DFT results

rhombohedral Bi4Se3 (space group R-3m, #166) / r2SCAN+D3(BJ) / volume of the conventional unit cell (hexagonal axes) 1294 Å³ / number of formula units Z 6
La5Pb3 (space group P63/mcm) / PET-OMAD-S (machine-learned potential) (remark: doubtful: it relaxed to a cell whose proportions differ from the given one's by over 8%) / volume of the conventional unit cell 531.4 Å³ / number of formula units Z 2
ceria (CeO2) / LAK / volume of the conventional unit cell (12 atoms) 166.0 Å³
NaBiSeTe (space group P3m1) / DFT-PBEsol / volume of the conventional unit cell (Z = 1) 141.0 Å³
monoclinic Se2Te (space group C2, #5) / HSE06+D3 / volume of the conventional unit cell (6 atoms) 182.7 Å³ / volume per atom 30.46 Å³
orthorhombic FHfN (space group Fmmm, #69) / DFT-r2SCAN / volume of the conventional unit cell 320.4 Å³ / number of atoms in the cell 24
cubic KMgNbO6W (space group F-43m, #216) / DFT-r2SCAN / volume of the conventional unit cell (40 atoms) 494.2 Å³ / volume per atom 12.35 Å³
monoclinic Co3NiPd2Pt2 (space group C2/m, #12) / PET-OMat-S (machine-learned potential) / volume of the conventional unit cell (16 atoms) 213.0 Å³